Simulation summary

zirconium tantalum nitride ZrTa$_2$N (P4/nmm) by the Boltzmann equation for a metal (on r2SCAN's electron-phonon coupling, with PBEsol's spin-orbit correction) -> electron mean free path at 300 K 3.6 nm, resistivity due to electron-phonon scattering at 300 K 37.30 μΩ cm, electrical resistivity of a square nanowire 8 nm wide at 300 K (r2SCAN, with any SOC correction) 45.4 μΩ cm, Drude relaxation time at 300 K (r2SCAN, with any spin-orbit correction) 7.4 fs, ratio of worst-direction to best-direction resistivity in r2SCAN, after any SOC correction 1.59, electrical resistivity due to phonon scattering at 300 K in the direction of highest conductivity (r²SCAN plus any spin-orbit coupling correction) 32.66 μΩ cm